{"formula": "C11H13N5", "sg": "C2/c", "xc": "r²SCAN+rVV10", "H–N nearest-neighbor distance [angstrom]": 1.02, "C–H nearest-neighbor distance [angstrom]": 1.08, "C–N nearest-neighbor distance [angstrom]": 1.30}